We ran MACE-MPA-0 (machine-learned potential) on Sr2PdO3 in #71 and found that its cell volume is 187.5 Å³ and its number of atoms in the cell is 12.
When La3Ag2NiGaSn2 in #38 is calculated with SevenNet-l3i5 (machine-learned potential), the cell volume is 446.7 Å³, the number of formula units Z is 2 and the volume per atom is 24.82 Å³.
We ran PET-OMat-S (machine-learned potential) on TaSi in #65 and found that its cell volume (4 atoms) is 63.41 Å³ and its volume per atom is 15.85 Å³.
We ran OFR2 on Pt2AgSn4 in #166 and found that its cell volume (hexagonal axes) is 458.4 Å³, its number of atoms in the cell is 21 and its volume per atom is 21.83 Å³.
When matlockite PbFCl is calculated with r²SCAN, the cell volume is 122.5 Å³, the number of atoms in the cell is 6 and the volume per atom is 20.42 Å³.
When CaBe4CN2 in #164 is calculated with r²SCAN, the cell volume is 66.88 Å³ and the number of formula units Z is 1.
When 4H-germanium is calculated with MACE-MPA-0 (machine-learned potential), the cell volume is 188.0 Å³, the number of atoms in the cell is 8 and the volume per atom is 23.50 Å³.
When In3AlP4 in #115 is calculated with DFT-LDA, the cell volume is 188.4 Å³ and the number of formula units Z is 1.
When TiWCo6 in #123 is calculated with EAM (force field), the cell volume (8 atoms) is 99.76 Å³.
We ran r²SCAN on Mn3Ru13 in Amm2 and found that its cell volume (32 atoms) is 433.6 Å³.
We ran SCAN on In4PTe3 in #221 and found that its cell volume (Z = 1) is 220.1 Å³.
When W2Mo5 in #12 is calculated with WC, the cell volume is 218.3 Å³ and the number of formula units Z is 2.
When ThOsGe2 in #71 is calculated with r²SCAN, the cell volume (32 atoms) is 643.5 Å³.
We ran r²SCAN on tetragonal perovskite strontium stannate and found that its cell volume (20 atoms) is 266.3 Å³ and its volume per atom is 13.32 Å³.
When Zr3C2H in #164 is calculated with r²SCAN, the cell volume is 77.88 Å³ and the number of formula units Z is 1.
When vacancy-ordered double perovskite cesium zirconium iodide is calculated with r²SCAN, the cell volume (Z = 4) is 1654 Å³.
We ran GGA-PBEsol on VNiGa2 in #123 and found that its cell volume is 51.29 Å³, its number of atoms in the cell is 4 and its volume per atom is 12.82 Å³.
When RaSr2Cd6As6 in #162 is calculated with GGA-PBEsol, the cell volume is 391.1 Å³ and the number of atoms in the cell is 15.
When CoPtNi2 in #10 is calculated with EAM (force field), the cell volume is 46.49 Å³ and the number of atoms in the cell is 4.
We ran PET-OMAD-S (machine-learned potential) on Al3B2As5 in R3m and found that its cell volume (hexagonal axes) is 574.9 Å³ and its number of formula units Z is 3.
We ran HSE on Nb7Ge in #200 and found that its cell volume (Z = 1) is 140.5 Å³.
When MnFe6Pt2Ni in #99 is calculated with PET-OMat-S (machine-learned potential), the cell volume is 122.7 Å³, the number of atoms in the cell is 10 and the volume per atom is 12.27 Å³.
We ran HSE12s+SOC on Ir4In4AlB in C2/m and found that its cell volume is 331.6 Å³ and its number of formula units Z is 2.
When Ba2RuTiO6 in #123 is calculated with SevenNet-l3i5 (machine-learned potential), the cell volume is 132.4 Å³ and the number of atoms in the cell is 10.